- HfNi₄Al₃ (P4/mmm, tetragonal): DFT (r2SCAN) partial DOS of Hf 5d states at EF per eV and Hf atom 0.64, partial DOS of Ni 3d states at EF per eV and Ni atom 0.48, partial DOS of Al 3p states at EF per eV and Al atom 0.25
- NiCu₁₂Au₃ (P4/mmm, tetragonal): DFT (r2SCAN) absorptive part ε2 of the interband dielectric function averaged from 800 to 2500 nm 50
- Ga2SbTe4 (I4/m): hybrid DFT (HSE06) frequency of the lowest Γ-point optical mode (negative values denote imaginary frequencies) -108.7 cm-1
- TaNb₂Ge (I-4, tetragonal): DFT (r2SCAN) mean Bader basin volume V_Bader of Ta 17.9 Å3, mean Bader basin volume V_Bader of Nb 16.5 Å3, mean Bader basin volume V_Bader of Ge 18.9 Å3
- hematite (iron(III) oxide): r2SCAN+U B0 215 GPa [measured: bulk modulus 202.7 GPa (hematite, polycrystal, 298 K, isothermal, ultrasonic interferometry)]
- NaRuO2 (C2/m): DFT (r2SCAN) electronic density of states at the Fermi level N(EF) 0.11 per eV per atom
- Sr₂Ir₃O₈ (R-3m, rhombohedral): DFT (r2SCAN) (remark: the magnetic order is undecided) net magnetization 0.1 μB per atom
- Sr₂CrNbO₆ (C2/m, monoclinic), 6 GPa: hybrid DFT (HSE06) (remark: not the ground state) frequency of the lowest Γ-point optical mode (negative values denote imaginary frequencies) 40.49 cm-1
- Rb₂Ir₃NbO₁₂ (C2, monoclinic): DFT (r2SCAN) first-neighbor distance r(Ir–O) 1.86 Å, first-neighbor distance r(Nb–O) 1.88 Å, first-neighbor distance r(Rb–O) 3.01 Å
- Ag₅Sn (P-62m, hexagonal), (0001)-plane biaxial strain: +2%: PET-OMat-S (machine-learned potential) E_strain 5.183 meV per atom, mean biaxial stress (tension positive) 2.002 GPa
- FeCo₃Ge(001) surface (Cmcm, orthorhombic): DFT (r2SCAN) γ_surf 2.0 J/m^2
- praseodymium oxytelluride (I4/mmm, tetragonal), magnesium dopant on a praseodymium site: r2SCAN with HSE06 band edges (remark: further charges may be stable) zero-phonon transition energy for electron capture by the q = 0 defect 2.17 eV
- Ag2CdGeTe2Se2 (Fmm2): r2SCAN+rVV10 electron occupation of the 4p subshell per germanium atom 2.3, electron occupation of the 5s subshell per tellurium atom 1.8, band center ε_5s − EF of occupied Te states -11.46 eV, electron occupation of the 5p subshell per tellurium atom 4.6, band center ε_5p − EF of occupied Te states -2.83 eV, electron occupation of the 4p subshell per selenium atom 4.7
- PbLa₃VO₈ (Cmcm, orthorhombic), temperature: 600 K: DFT (r2SCAN) cutoff frequency for 50% of the phonon heat transport in 100 nm grains 57 cm-1, cutoff frequency for 90% of the phonon heat transport in 100 nm grains 421 cm-1
- AcCd₃P₃ (P6₃/mmc, hexagonal): r2SCAN+rVV10 first-neighbor distance r(Cd–P) 2.51 Å, first-neighbor distance r(Ac–P) 3.08 Å
- LaRhPd₂Al₄ (R-3m, rhombohedral): DFT (r2SCAN) ε2^inter(3 eV) 9.3, ε2^inter(5 eV) 7.8